First-principles data

* Cr2O11Ta2 in R-3m: r2SCAN+rVV10 atomic volume 14 Å^3/atom
* AgAu2Ga in P1: r2SCAN meta-GGA atomic volume 18 Å^3/atom
* AuGaNi2 in Cmmm: r2SCAN meta-GGA atomic volume 13 Å^3/atom
* NbZn16 in Cmcm: r2SCAN meta-GGA atomic volume 14 Å^3/atom